Calculations on Ti2MnTe6 (space group No. 12) with DFT-LDA yield a total magnetic moment per formula unit of 3.28 μB.